DFT results

We ran r2SCAN+rVV10 on tetragonal AlLa5S4 (I4/m, #87) and found that its hyperbolic window width is 0.00 eV and its ⟨ε2^inter⟩ (800–2500 nm) is 22.
We ran r²SCAN on hexagonal Ni4NdB (P6/mmm, #191) and found that its occupation n_5d per Nd atom is 2.4, its centroid of the occupied Nd 5d PDOS (EF = 0) is -3.01 eV, its occupation n_3d per Ni atom is 8.8, its centroid of the occupied Ni 3d PDOS (EF = 0) is -2.10 eV, its occupation n_2p per B atom is 2.6 and its centroid of the occupied B 2p PDOS (EF = 0) is -4.35 eV.